DFT results

Within LDA, L12 MnPt3 (space group Pm-3m) is found to have a unit cell volume of 56.55 Å³ and a number of formula units Z of 1.

Within r²SCAN, rhombohedral CaSn(SO4)3 (space group R3c) is found to have a unit cell volume (hexagonal axes, 102 atoms) of 1556 Å³ and a volume per atom of 15.25 Å³.

MgScIr4 (space group F-43m) was studied in AM05+U, where its volume of the unit cell (Z = 4) equals 389.3 Å³.

HgIBr (space group Cmc21) was studied in HSE06+D3, where its cell volume (12 atoms) equals 414.5 Å³ and its volume per atom equals 34.54 Å³.

Within r²SCAN, triclinic Zr5W (space group P-1) is found to have a cell volume V of 131.2 Å³, a number of atoms in the cell of 6 and a volume per atom of 21.87 Å³.

Within optB88-vdW, monoclinic Sr2MoAgO6 (space group C2/m) (remark: doubtful: it relaxed to a cell whose proportions differ from the given one's by over 8%) is found to have a conventional cell volume (Z = 2) of 278.4 Å³.

Within PET-OMAD-S (machine-learned potential), CdCN2 (space group I-42d) is found to have a unit cell volume of 529.9 Å³ and a number of formula units Z of 8.

Within CHGNet 0.3.0 (machine-learned potential), trigonal Li2MnF6 (space group P-31c) is found to have a volume of the conventional unit cell (18 atoms) of 197.3 Å³.

Within LDA, rhombohedral NaZr2AsTe2 (space group R-3m) is found to have a conventional cell volume (hexagonal axes, 18 atoms) of 430.1 Å³ and a volume per atom of 23.90 Å³.

Within r2SCAN+U+rVV10, PbCuMn2Cl8 (space group Cmmm) is found to have a cell volume (Z = 2) of 584.2 Å³.

Within r2SCAN+D3(BJ), trigonal BaVZnF6 (space group P312) is found to have a cell volume of 141.2 Å³ and a number of atoms in the cell of 9.

Within PBEsol, orthorhombic MgZnLa2In2 (space group Cmcm) (remark: doubtful: it relaxed to a cell whose proportions differ from the given one's by over 8%) is found to have a unit-cell volume of 638.1 Å³ and a number of formula units Z of 4.

tetragonal Ir2Pd (space group I4/mmm) was studied in PET-OMAD-S (machine-learned potential), where its conventional cell volume (Z = 2) equals 85.26 Å³.

Zn2(PO4)(OH) (space group P-1) was studied in r²SCAN, where its conventional cell volume equals 194.4 Å³, its number of formula units Z equals 2 and its volume per atom equals 10.80 Å³.

triclinic BaMgSn2Se6 (space group P-1) was studied in r²SCAN, where its unit cell volume equals 676.4 Å³ and its number of formula units Z equals 2.

Within TM, cubic PtCu2 (space group Fm-3m) is found to have a volume of the conventional unit cell (12 atoms) of 185.7 Å³ and a volume per atom of 15.48 Å³.

cubic Ti (space group Fm-3m) was studied in AM05, where its unit-cell volume equals 67.30 Å³ and its number of atoms in the cell equals 4.

Within r2SCAN+rVV10, triclinic ScPtGe2As5 (space group P-1) is found to have a volume of the unit cell (Z = 8) of 1563 Å³.

tetragonal Na2SnBrI3 (space group I4mm) was studied in r²SCAN, where its cell volume V equals 609.8 Å³, its number of formula units Z equals 2 and its volume per atom equals 43.55 Å³.

tetragonal TiRu2RhAl2 (space group P4mm) was studied in MACE-MPA-0 (machine-learned potential), where its conventional cell volume equals 83.64 Å³ and its number of formula units Z equals 1.

Within r2SCAN+rVV10, tetragonal CeCoSb2 (space group P4/nmm) is found to have a unit-cell volume of 182.8 Å³ and a number of atoms in the cell of 8.

Within PBEsol, orthorhombic Bi2WO6 (space group Aea2) is found to have a volume of the conventional unit cell of 495.0 Å³ and a number of formula units Z of 4.

rhombohedral Y2Te2S (space group R-3m) was studied in r2SCAN+rVV10, where its unit-cell volume (hexagonal axes) equals 456.4 Å³ and its number of formula units Z equals 3.

Within LAK, hexagonal InAlO2 (space group P63/mmc) is found to have a unit cell volume of 96.14 Å³ and a number of atoms in the cell of 8.